Calculated properties

orthorhombic ZrTaSi4 (F222) by PET-OMat-S (machine-learned potential) => cell volume 374.7 Å³, number of formula units Z 4